First-principles data

Q: What does r2SCAN give for Ra2NiN2 in I4/mmm?
A: The nearest-neighbour bond length d(Ni–N) is 1.74 Å and the nearest-neighbour bond length d(Ra–N) is 2.91 Å.

Q: What does HSE06 give for Gd(Ca) in Ca3In2As4 in Pnnm, no. 58 (2a site at (0, 0, 0)) (remark: 4f levels left out)?
A: The (+/0) donor level above the valence band is 0.88 eV and the (+/0) donor level below the conduction band is 0.00 eV.

Task: estimate the r2SCAN+rVV10 result for Rb4YAc3S8 in R-3m, no. 166.
Answer: volume 31 Å3/atom

Task: estimate the DD-RSH-CAM result for S substituting for O (site 1 of 3) in CuB2SnO6 in P-1 (1 in 18) (remark: doubtful).
Answer: calculated maximum gap around the Fermi energy 4.561 eV

Task: estimate the r2SCAN + SOC result for holes in BaLaAgSe3 in Cmcm.
Answer: largest ratio of power factor to scattering time at 300 K 6.0 ×10¹⁰ W/(m K² s), largest ratio of power factor to scattering time at 600 K 15 ×10¹⁰ W/(m K² s) and largest ratio of power factor to scattering time at 900 K 25 ×10¹⁰ W/(m K² s)

Q: What does r2SCAN give for Li2Ca2Ta3O10 in I4/mmm?
A: The bulk modulus K is 129 GPa.

Q: What does HISS give for FeGa2Te4 in P-42m (-2.4% uniaxial strain along [001]) (remark: not the ground state)?
A: The net spin moment is 0.6 μ_B/atom.

Task: estimate the optB86b-vdW result for the (1 1 0) surface of La4AgIn in P4/mmm, no. 123 (t_film = 11.1 Å) (remark: doubtful: it includes the strain energy of another functional's geometry).
Answer: surface energy per unit area 0.9 J/m²